- Cd5ZnO6 [P-3m1]: GGA-PBEsol conventional cell volume 149.6 Å³, number of atoms in the cell 12
- RhCu [P4/nmm]: r²SCAN unit cell volume (Z = 2) 50.84 Å³
- Nd6O7Se2 [P-3m1]: r²SCAN unit cell volume 271.6 Å³, number of formula units Z 1
- HfTiAu2 [C2/m]: HISS unit cell volume 293.0 Å³, number of atoms in the cell 16
- Y5LiIn4 [P4/mmm]: r²SCAN volume of the conventional unit cell (Z = 1) 262.5 Å³
- Ti3SiC [Pm-3m]: SevenNet-l3i5 (machine-learned potential) cell volume 69.89 Å³, number of atoms in the cell 5
- AgZn2GaO4 [Fmm2]: SevenNet-0 (machine-learned potential) unit cell volume 422.6 Å³, number of atoms in the cell 32
- Al2SSe2 [P-3m1]: r2SCAN+D3(BJ) unit cell volume 102.6 Å³, number of formula units Z 1, volume per atom 20.52 Å³
- ZrGeSi2O8 [P3m1]: GGA-PBEsol volume of the conventional unit cell (12 atoms) 252.2 Å³
- ScInN2 [Pmmn]: GGA-PBEsol volume of the unit cell (8 atoms) 95.12 Å³
- Zn2SSe [I-42d]: r2SCAN-L volume of the unit cell 339.8 Å³, number of formula units Z 4, volume per atom 21.24 Å³
- SrGeV2O8 [C2/m]: CHGNet 0.3.0 (machine-learned potential) cell volume (24 atoms) 350.0 Å³, volume per atom 14.58 Å³
- Rb3LiAg2Bi2 [Pm]: MACE-MPA-0 (machine-learned potential) (remark: doubtful: it relaxed to a cell whose proportions differ from the given one's by over 8%) conventional cell volume 298.1 Å³, number of atoms in the cell 8
- Ba3Rh2IrO9 [R-3m]: r²SCAN conventional cell volume (hexagonal axes) 626.4 Å³, number of formula units Z 3
- K2VMnF6 [Fm-3m]: LAK conventional cell volume (40 atoms) 575.0 Å³, volume per atom 14.38 Å³
- VCrGaC [P-3m1]: DFT-LDA unit cell volume 86.94 Å³, number of formula units Z 2